[r2SCAN] ScMg3Au12 [#123]: plasma frequency = 6.06 eV, rms Fermi velocity = 8.44 ×10⁵ m/s, resistivity times mean free path = 12.0 ×10⁻¹⁶ Ω m², lowest plasma frequency = 4.91 eV, highest plasma frequency = 6.56 eV, resistivity times mean free path along best axis = 10.7 ×10⁻¹⁶ Ω m²
[r²SCAN+rVV10] La6AsS5 [#12]: plasma frequency = 4.76 eV, rms Fermi velocity = 6.76 ×10⁵ m/s, resistivity times mean free path = 15.2 ×10⁻¹⁶ Ω m², lowest plasma frequency = 4.67 eV, highest plasma frequency = 4.84 eV, resistivity times mean free path along best axis = 14.8 ×10⁻¹⁶ Ω m²
[r2SCAN] ErOsB4 [Pbam]: plasma frequency = 2.98 eV, rms Fermi velocity = 5.00 ×10⁵ m/s, resistivity times mean free path = 29.5 ×10⁻¹⁶ Ω m², lowest plasma frequency = 2.70 eV, highest plasma frequency = 3.12 eV, resistivity times mean free path along best axis = 25.8 ×10⁻¹⁶ Ω m²
[r2SCAN] TiRhPdSn [I-4m2]: plasma frequency = 1.80 eV, rms Fermi velocity = 2.79 ×10⁵ m/s, resistivity times mean free path = 45.5 ×10⁻¹⁶ Ω m², lowest plasma frequency = 1.49 eV, highest plasma frequency = 1.94 eV, resistivity times mean free path along best axis = 38.3 ×10⁻¹⁶ Ω m²
[r2SCAN] Ca2NiRh3Sn4 [#115]: plasma frequency = 4.02 eV, rms Fermi velocity = 4.37 ×10⁵ m/s, resistivity times mean free path = 14.2 ×10⁻¹⁶ Ω m², lowest plasma frequency = 2.89 eV, highest plasma frequency = 4.48 eV, resistivity times mean free path along best axis = 11.3 ×10⁻¹⁶ Ω m²
[r2SCAN] Ag2Ga2Sn [P4/mbm]: plasma frequency = 7.09 eV, rms Fermi velocity = 10.5 ×10⁵ m/s, resistivity times mean free path = 10.8 ×10⁻¹⁶ Ω m², lowest plasma frequency = 6.30 eV, highest plasma frequency = 8.46 eV, resistivity times mean free path along best axis = 7.75 ×10⁻¹⁶ Ω m²
[r²SCAN+rVV10] Ta2VTe6 [#12]: plasma frequency = 1.70 eV, rms Fermi velocity = 3.76 ×10⁵ m/s, resistivity times mean free path = 72.2 ×10⁻¹⁶ Ω m², lowest plasma frequency = 0.97 eV, highest plasma frequency = 2.55 eV, resistivity times mean free path along best axis = 36.5 ×10⁻¹⁶ Ω m²
[r2SCAN] Y2Mg3Ga4 [#64]: plasma frequency = 3.34 eV, rms Fermi velocity = 4.62 ×10⁵ m/s, resistivity times mean free path = 21.8 ×10⁻¹⁶ Ω m², lowest plasma frequency = 2.60 eV, highest plasma frequency = 3.78 eV, resistivity times mean free path along best axis = 16.8 ×10⁻¹⁶ Ω m²
[r²SCAN+rVV10] ZnSn2Bi [#160]: plasma frequency = 6.68 eV, rms Fermi velocity = 10.5 ×10⁵ m/s, resistivity times mean free path = 12.4 ×10⁻¹⁶ Ω m², lowest plasma frequency = 5.97 eV, highest plasma frequency = 7.92 eV, resistivity times mean free path along best axis = 8.90 ×10⁻¹⁶ Ω m²
[r2SCAN] ordered Mg0.75Zn0.25Al3 [#123]: plasma frequency = 8.77 eV, rms Fermi velocity = 11.9 ×10⁵ m/s, resistivity times mean free path = 8.02 ×10⁻¹⁶ Ω m², lowest plasma frequency = 8.13 eV, highest plasma frequency = 9.08 eV, resistivity times mean free path along best axis = 7.53 ×10⁻¹⁶ Ω m²
[r2SCAN] Ta2NbRh3 [#123]: plasma frequency = 7.08 eV, rms Fermi velocity = 6.48 ×10⁵ m/s, resistivity times mean free path = 6.63 ×10⁻¹⁶ Ω m², lowest plasma frequency = 6.81 eV, highest plasma frequency = 7.21 eV, resistivity times mean free path along best axis = 6.23 ×10⁻¹⁶ Ω m²
[r2SCAN] Y3RhAg2In3 [#189]: plasma frequency = 3.53 eV, rms Fermi velocity = 4.15 ×10⁵ m/s, resistivity times mean free path = 17.5 ×10⁻¹⁶ Ω m², lowest plasma frequency = 2.72 eV, highest plasma frequency = 4.75 eV, resistivity times mean free path along best axis = 9.05 ×10⁻¹⁶ Ω m²
[r²SCAN+rVV10] La4IrTe2S [P2/m]: plasma frequency = 2.32 eV, rms Fermi velocity = 2.96 ×10⁵ m/s, resistivity times mean free path = 28.6 ×10⁻¹⁶ Ω m², lowest plasma frequency = 1.84 eV, highest plasma frequency = 2.69 eV, resistivity times mean free path along best axis = 21.7 ×10⁻¹⁶ Ω m²
[r2SCAN] ZrZn [Pnma]: plasma frequency = 2.60 eV, rms Fermi velocity = 2.99 ×10⁵ m/s, resistivity times mean free path = 23.5 ×10⁻¹⁶ Ω m², lowest plasma frequency = 2.41 eV, highest plasma frequency = 2.86 eV, resistivity times mean free path along best axis = 19.2 ×10⁻¹⁶ Ω m²
[r2SCAN] LaSc5In4 [#123]: plasma frequency = 2.87 eV, rms Fermi velocity = 4.06 ×10⁵ m/s, resistivity times mean free path = 27.5 ×10⁻¹⁶ Ω m², lowest plasma frequency = 1.56 eV, highest plasma frequency = 3.33 eV, resistivity times mean free path along best axis = 21.7 ×10⁻¹⁶ Ω m²
[r2SCAN] Sr2PdCu3Ge4 [P-4m2]: plasma frequency = 5.22 eV, rms Fermi velocity = 6.85 ×10⁵ m/s, resistivity times mean free path = 13.2 ×10⁻¹⁶ Ω m², lowest plasma frequency = 3.25 eV, highest plasma frequency = 5.97 eV, resistivity times mean free path along best axis = 10.4 ×10⁻¹⁶ Ω m²
[r2SCAN] ScHfIrAu [P4mm]: plasma frequency = 4.55 eV, rms Fermi velocity = 4.38 ×10⁵ m/s, resistivity times mean free path = 11.5 ×10⁻¹⁶ Ω m², lowest plasma frequency = 3.88 eV, highest plasma frequency = 4.85 eV, resistivity times mean free path along best axis = 10.2 ×10⁻¹⁶ Ω m²
[r2SCAN] Y5Rh2In [#140]: plasma frequency = 2.22 eV, rms Fermi velocity = 2.44 ×10⁵ m/s, resistivity times mean free path = 26.7 ×10⁻¹⁶ Ω m², lowest plasma frequency = 2.17 eV, highest plasma frequency = 2.31 eV, resistivity times mean free path along best axis = 24.0 ×10⁻¹⁶ Ω m²
[r2SCAN] ordered RhGa0.5Al0.5 [#123]: plasma frequency = 4.98 eV, rms Fermi velocity = 7.03 ×10⁵ m/s, resistivity times mean free path = 16.5 ×10⁻¹⁶ Ω m², lowest plasma frequency = 4.66 eV, highest plasma frequency = 5.14 eV, resistivity times mean free path along best axis = 15.7 ×10⁻¹⁶ Ω m²
[r2SCAN] YNiRuGe2 [#119]: plasma frequency = 4.00 eV, rms Fermi velocity = 4.82 ×10⁵ m/s, resistivity times mean free path = 15.7 ×10⁻¹⁶ Ω m², lowest plasma frequency = 3.43 eV, highest plasma frequency = 4.96 eV, resistivity times mean free path along best axis = 11.4 ×10⁻¹⁶ Ω m²
[r2SCAN] Mg14SnBi [#38]: plasma frequency = 5.17 eV, rms Fermi velocity = 8.07 ×10⁵ m/s, resistivity times mean free path = 15.7 ×10⁻¹⁶ Ω m², lowest plasma frequency = 4.98 eV, highest plasma frequency = 5.30 eV, resistivity times mean free path along best axis = 14.9 ×10⁻¹⁶ Ω m²
[r2SCAN] Ba2MgIr4Si4 [#63]: plasma frequency = 2.19 eV, rms Fermi velocity = 2.87 ×10⁵ m/s, resistivity times mean free path = 32.5 ×10⁻¹⁶ Ω m², lowest plasma frequency = 1.00 eV, highest plasma frequency = 2.62 eV, resistivity times mean free path along best axis = 23.6 ×10⁻¹⁶ Ω m²
[r2SCAN] ScZrCoRu [#99]: plasma frequency = 4.22 eV, rms Fermi velocity = 5.81 ×10⁵ m/s, resistivity times mean free path = 16.7 ×10⁻¹⁶ Ω m², lowest plasma frequency = 4.16 eV, highest plasma frequency = 4.34 eV, resistivity times mean free path along best axis = 15.4 ×10⁻¹⁶ Ω m²
[r2SCAN] Y2ZrN3 [#139]: plasma frequency = 5.20 eV, rms Fermi velocity = 8.78 ×10⁵ m/s, resistivity times mean free path = 16.2 ×10⁻¹⁶ Ω m², lowest plasma frequency = 4.99 eV, highest plasma frequency = 5.30 eV, resistivity times mean free path along best axis = 15.4 ×10⁻¹⁶ Ω m²